First-principles data

According to r2SCAN with HSE06 band edges, a B vacancy (V(B)) in NaLiB2N2H10 in P-1 (site 2i at 0.36 0.69 0.7, in equilibrium with the phases into which the crystal would decompose) has a charge-state +1 formation energy (E_F at the VB maximum) of -2.87 eV, a charge-state 0 formation energy (E_F at the VB maximum) of 1.44 eV and a charge-state -1 formation energy (E_F at the VB maximum) of 5.14 eV. At the r2SCAN with HSE06 band edges level, Ga on S's site in AuGaS2 in Cc (site 4a at 0.17 0.38 0.18, in the growth that favours it most) (remark: further charges may be stable) shows a charge-state -3 formation energy (E_F at the VB maximum) of 8.71 eV. According to r2SCAN+rVV10 with HSE06 band edges, Ge on the Sb site (Ge(Sb)) in Ba5Sb4 in Cmce (site 8f at 0 0.11 0.61, in the growth that favours it most) (remark: further charges may be stable) has a charge-state 0 formation energy (E_F at the VB maximum) of 0.55 eV and a charge-state -1 formation energy (E_F at the VB maximum) of 0.67 eV. According to r2SCAN with HSE06 band edges, a Zn vacancy (V(Zn)) in CdZn3O4 in Pmn21 (site 4b at 0.25 0.34 0.5, in the growth that favours it most) has a charge-state +2 formation energy (E_F at the VB maximum) of 3.63 eV, a charge-state +1 formation energy (E_F at the VB maximum) of 4.34 eV, a charge-state 0 formation energy (E_F at the VB maximum) of 4.86 eV, a charge-state -1 formation energy (E_F at the VB maximum) of 5.15 eV and a charge-state -2 formation energy (E_F at the VB maximum) of 6.36 eV. At the r2SCAN with HSE06 band edges level, Pr on the Cd site (Pr(Cd)) in CdZn7Se8 in F-43m (in the growth that favours it most) (remark: further charges may be stable) shows a charge-state +1 formation energy (E_F at the VB maximum) of 0.30 eV and a charge-state 0 formation energy (E_F at the VB maximum) of 2.49 eV. According to r2SCAN with HSE06 band edges, Sr on the Ag site (Sr(Ag)) in 3R-AgAlO2 (in equilibrium with the phases into which the crystal would decompose) (remark: further charges may be stable) has a charge-state +1 formation energy (E_F at the VB maximum) of 2.17 eV and a charge-state 0 formation energy (E_F at the VB maximum) of 4.91 eV. According to r2SCAN+rVV10 with HSE06 band edges, interstitial Se in Y2TeSe2 in Immm (in the growth that favours it most) (remark: further charges may be stable) has a charge-state +3 formation energy (E_F at the VB maximum) of 0.27 eV, a charge-state +2 formation energy (E_F at the VB maximum) of 0.46 eV and a charge-state -2 formation energy (E_F at the VB maximum) of 4.54 eV. At the r2SCAN with HSE06 band edges level, a B vacancy (V(B)) in Ba4B2ON4 in Cmce (in the growth that favours it most) shows a charge-state -3 formation energy (E_F at the VB maximum) of 10.39 eV. According to r2SCAN with HSE06 band edges, Si on the N site (Si(N)) in MgCN2 in P63/mmc (in the growth that favours it most) (remark: further charges may be stable) has a charge-state +3 formation energy (E_F at the VB maximum) of 3.23 eV, a charge-state +2 formation energy (E_F at the VB maximum) of 4.67 eV, a charge-state +1 formation energy (E_F at the VB maximum) of 6.06 eV, a charge-state 0 formation energy (E_F at the VB maximum) of 7.72 eV and a charge-state -1 formation energy (E_F at the VB maximum) of 11.05 eV. At the r2SCAN with HSE06 band edges level, Sn on In's site in CrVO4-type InPO4 in Cmcm (in the growth that favours it most) shows a charge-state +1 formation energy (E_F at the VB maximum) of -2.46 eV and a charge-state -1 formation energy (E_F at the VB maximum) of 4.86 eV. At the r2SCAN with HSE06 band edges level, a Cu vacancy (V(Cu)) in BiCuOSe in P4/nmm (in the growth that favours it most) shows a charge-state 0 formation energy (E_F at the VB maximum) of 0.54 eV and a charge-state -1 formation energy (E_F at the VB maximum) of 0.54 eV. According to r2SCAN with HSE06 band edges, Sm on the Ca site (Sm(Ca)) in CaInF5 in C2/c (in the growth that favours it most) has a charge-state +1 formation energy (E_F at the VB maximum) of -4.87 eV, a charge-state 0 formation energy (E_F at the VB maximum) of 0.73 eV and a charge-state -1 formation energy (E_F at the VB maximum) of 7.41 eV. At the r2SCAN with HSE06 band edges level, Se on the P site (Se(P)) in 2-MnP4 (site 2i at 0.3 0.65 0.42, in the growth that favours it most) (remark: further charges may be stable) shows a charge-state +1 formation energy (E_F at the VB maximum) of 0.42 eV and a charge-state 0 formation energy (E_F at the VB maximum) of 1.53 eV. According to r2SCAN with HSE06 band edges, Be on the B site (Be(B)) in BaAl(BO3)F2 in P-62c (in the growth that favours it most) (remark: further charges may be stable) has a charge-state 0 formation energy (E_F at the VB maximum) of 3.06 eV and a charge-state -1 formation energy (E_F at the VB maximum) of 4.68 eV. At the r2SCAN with HSE06 band edges level, Al on the Si site (Al(Si)) in K2Si2O5 in Cc (site 4a at 0.1 0.27 0.22, in the growth that favours it most) shows a charge-state +1 formation energy (E_F at the VB maximum) of 2.39 eV, a charge-state 0 formation energy (E_F at the VB maximum) of 1.96 eV and a charge-state -1 formation energy (E_F at the VB maximum) of 3.89 eV. According to r2SCAN with HSE06 band edges, S on the Cl site (S(Cl)) in La(CN2)Cl in P21/m (in equilibrium with the phases into which the crystal would decompose) has a charge-state +1 formation energy (E_F at the VB maximum) of 1.95 eV, a charge-state 0 formation energy (E_F at the VB maximum) of 2.50 eV and a charge-state -1 formation energy (E_F at the VB maximum) of 3.55 eV. At the r2SCAN+rVV10 with HSE06 band edges level, a Te vacancy (V(Te)) in GeSb2Te4 in R3m (site 3a at 0 0 0.44, in the growth that favours it most) (remark: further charges may be stable) shows a charge-state +2 formation energy (E_F at the VB maximum) of 1.60 eV and a charge-state 0 formation energy (E_F at the VB maximum) of 1.58 eV. At the r2SCAN with HSE06 band edges level, an In vacancy (V(In)) in luzonite-type InGa3P4 (in the growth that favours it most) (remark: further charges may be stable) shows a charge-state -3 formation energy (E_F at the VB maximum) of 6.35 eV. At the r2SCAN with HSE06 band edges level, interstitial Ba in BaCu2Se2 in Pnma (in the growth that favours it most) (remark: further charges may be stable) shows a charge-state +2 formation energy (E_F at the VB maximum) of 4.43 eV, a charge-state +1 formation energy (E_F at the VB maximum) of 5.97 eV and a charge-state 0 formation energy (E_F at the VB maximum) of 7.36 eV. According to r2SCAN+rVV10 with HSE06 band edges, a P vacancy (V(P)) in In3AsP2 in Cc (site 4a at 0.38 0.42 0.13, in the growth that favours it most) (remark: further charges may be stable) has a charge-state +3 formation energy (E_F at the VB maximum) of 1.43 eV, a charge-state +2 formation energy (E_F at the VB maximum) of 1.77 eV, a charge-state +1 formation energy (E_F at the VB maximum) of 1.32 eV, a charge-state 0 formation energy (E_F at the VB maximum) of 2.10 eV, a charge-state -1 formation energy (E_F at the VB maximum) of 2.79 eV and a charge-state -2 formation energy (E_F at the VB maximum) of 4.34 eV. At the r2SCAN+rVV10 with HSE06 band edges level, La on Sr's site in SrTe2F10 in C2/c (in the growth that favours it most) shows a charge-state +1 formation energy (E_F at the VB maximum) of -2.54 eV, a charge-state 0 formation energy (E_F at the VB maximum) of 2.10 eV and a charge-state -1 formation energy (E_F at the VB maximum) of 6.45 eV. According to r2SCAN+rVV10 with HSE06 band edges, H in an interstitial position (H(i)) in Cd5SeS4 in R3m (in the growth that favours it most) has a charge-state +1 formation energy (E_F at the VB maximum) of 0.50 eV and a charge-state -1 formation energy (E_F at the VB maximum) of 3.67 eV. According to r2SCAN with HSE06 band edges, N on O's site in CaBi2Ta2O9 in Cmc21 (site 8b at 0.09 0.45 0.15, in the growth that favours it most) has a charge-state +2 formation energy (E_F at the VB maximum) of 0.86 eV, a charge-state 0 formation energy (E_F at the VB maximum) of 3.87 eV and a charge-state -1 formation energy (E_F at the VB maximum) of 5.23 eV. At the r2SCAN with HSE06 band edges level, S on the O site (S(O)) in PtP2O6 in Pmna (site 8i at 0.11 0.26 0.83, in the growth that favours it most) shows a charge-state +1 formation energy (E_F at the VB maximum) of 1.46 eV and a charge-state 0 formation energy (E_F at the VB maximum) of 1.97 eV. At the r2SCAN with HSE06 band edges level, a F vacancy (Vac(F)) in Ba5V3O12F in P63/m (in the growth that favours it most) shows a charge-state +1 formation energy (E_F at the VB maximum) of -3.99 eV, a charge-state 0 formation energy (E_F at the VB maximum) of 0.56 eV and a charge-state -1 formation energy (E_F at the VB maximum) of 5.65 eV. According to r2SCAN with HSE06 band edges, an O vacancy (V(O)) in MgCd3O4 in P-43m (in the growth that favours it most) (remark: further charges may be stable) has a charge-state +2 formation energy (E_F at the VB maximum) of -2.10 eV, a charge-state +1 formation energy (E_F at the VB maximum) of -0.76 eV and a charge-state 0 formation energy (E_F at the VB maximum) of 0.44 eV. At the r2SCAN+rVV10 with HSE06 band edges level, Mg on the Ga site (Mg(Ga)) in CdGa4Sb4Se in R3m (site 3a at 0 0 0.4, in the growth that favours it most) shows a charge-state 0 formation energy (E_F at the VB maximum) of 1.14 eV and a charge-state -1 formation energy (E_F at the VB maximum) of 1.17 eV. At the r2SCAN+rVV10 with HSE06 band edges level, interstitial H in BaLaAuTeSe2 in Cmcm (in the growth that favours it most) shows a charge-state +1 formation energy (E_F at the VB maximum) of 0.90 eV and a charge-state -1 formation energy (E_F at the VB maximum) of 2.64 eV. At the r2SCAN with HSE06 band edges level, a Si vacancy (V(Si)) in NaSi in C2/c (site 8f at 0.06 0.2 0.69, in the growth that favours it most) shows a charge-state +2 formation energy (E_F at the VB maximum) of 0.33 eV, a charge-state +1 formation energy (E_F at the VB maximum) of 0.50 eV, a charge-state 0 formation energy (E_F at the VB maximum) of 1.12 eV, a charge-state -1 formation energy (E_F at the VB maximum) of 2.58 eV and a charge-state -2 formation energy (E_F at the VB maximum) of 4.33 eV. At the r2SCAN with HSE06 band edges level, a Si self-interstitial (Si(i)) in gamma-Y2Si2O7 (in the growth that favours it most) (remark: further charges may be stable) shows a charge-state +4 formation energy (E_F at the VB maximum) of -9.56 eV, a charge-state +3 formation energy (E_F at the VB maximum) of -6.24 eV, a charge-state +2 formation energy (E_F at the VB maximum) of -3.29 eV, a charge-state +1 formation energy (E_F at the VB maximum) of 0.61 eV, a charge-state 0 formation energy (E_F at the VB maximum) of 4.96 eV and a charge-state -1 formation energy (E_F at the VB maximum) of 10.09 eV. According to r2SCAN with HSE06 band edges, Mg on the Tb site (Mg(Tb)) in TbHo3S6 in P21/m (in the growth that favours it most) (remark: further charges may be stable) has a charge-state +1 formation energy (E_F at the VB maximum) of 1.27 eV and a charge-state -1 formation energy (E_F at the VB maximum) of 2.03 eV. At the r2SCAN with HSE06 band edges level, Li on Be's site in BeCdGe2P4 in I-4 (in the growth that favours it most) shows a charge-state 0 formation energy (E_F at the VB maximum) of 1.03 eV and a charge-state -1 formation energy (E_F at the VB maximum) of 1.07 eV.